{"compound": "MAB phase AlB2Mn2", "system": "(001) slab, terminated by half a plane of Mn, with AlB2 beneath", "method": "r2SCAN meta-GGA", "mean tensile surface stress (τ11 + τ22)/2 [N/m]": 0.6}
{"compound": "cubic Cl6CsNaTlY", "space_group": "F-43m", "method": "DFT-LDA", "lowest zone-center optical phonon frequency (negative if imaginary) [cm⁻¹]": -63.95}
{"compound": "hexagonal YNi2Sb (yttrium nickel antimonide)", "space_group": "P63/mmc", "method": "r2SCAN meta-GGA", "L* (CIELAB colour)": 69, "a* value": 1, "CIELAB b* (+ yellow, − blue)": 1, "chroma in the CIE L*a*b* colour space": 1}
{"compound": "tetragonal intermetallic Pd2Au", "space_group": "I4/mmm", "method": "r2SCAN meta-GGA", "G-modulus [GPa]": 37.8, "E [GPa]": 106, "Poisson's coefficient ν": 0.40, "density ρ [g/cm3]": 14.4, "bulk modulus under hydrostatic loading [GPa]": 175, "A^U": 3.3}